Calculated properties

HSE06 hybrid DFT predicts that orthorhombic CuPdRhSc (Pmmm, orthorhombic) (remark: doubtful: it includes the strain energy of another functional's geometry) has a formation energy per atom of -0.80 eV per atom.